At the r2SCAN meta-GGA level, the manganese gallium germanide Mn3Ga4Ge2 (C2, #5) shows a cell volume V of 542.2 Å³ and a number of formula units Z of 4.
At the HSE06 hybrid DFT level, Ta2W3Ti2 intermetallic (R-3m, #166) shows a cell volume V (hexagonal axes) of 346.2 Å³ and a number of formula units Z of 3.
According to r²SCAN+U, double perovskite La2MgMnO6 has a cell volume V (20 atoms) of 234.0 Å³.
At the r2SCAN meta-GGA level, ScSF (Cmcm, #63) shows a cell volume V of 203.5 Å³ and a number of atoms in the cell of 12.
At the DFT (PBEsol) level, the rubidium thallium chloride Rb3TlCl4 (I4/mmm, #139) shows a cell volume V (16 atoms) of 544.4 Å³ and a volume per atom of 34.02 Å³.
According to r²SCAN+rVV10, the barium strontium arsenide Ba2SrAs4 (Fdd2, #43) has a cell volume V (Z = 8) of 1757 Å³ and a volume per atom of 31.37 Å³.
According to DFT (PBEsol), Cu2InGaTe4 (I-4) has a cell volume V of 450.3 Å³ and a number of formula units Z of 2.
At the r2SCAN meta-GGA level, the magnesium rhodium silicide MgRh2Si (Fm-3m, #225) shows a cell volume V (Z = 4) of 210.7 Å³.
According to DFT (PBE), Tb2Fe11Ni6 intermetallic (R-3m, #166) has a cell volume V (hexagonal axes) of 751.3 Å³ and a number of formula units Z of 3.
At the DFT (PBEsol) level, hcp Sn (P63/mmc) shows a cell volume V (2 atoms) of 52.32 Å³.
At the r2SCAN meta-GGA level, Ti2CrPt intermetallic (Fm-3m, #225) shows a cell volume V of 231.6 Å³ and a number of atoms in the cell of 16.
At the r²SCAN+D3(BJ) level, rhombohedral Sb2Se3 shows a cell volume V (hexagonal axes, 15 atoms) of 405.1 Å³ and a volume per atom of 27.00 Å³.
According to DFT (PBEsol), Ir2PbGa2 intermetallic (P63/mmc, #194) has a cell volume V (10 atoms) of 184.1 Å³.
At the r²SCAN+rVV10 level, the rubidium cobalt manganese oxide RbCoMn3O8 (R-3m, #166) shows a cell volume V (hexagonal axes, Z = 3) of 559.6 Å³ and a volume per atom of 14.35 Å³.
According to r²SCAN+SOC, the barium hafnium arsenide BaHfAs2 (P63/mmc, #194) has a cell volume V (8 atoms) of 211.0 Å³.
According to r²SCAN+U+rVV10, TlFeMo2O8 (P-3) has a cell volume V (12 atoms) of 190.0 Å³.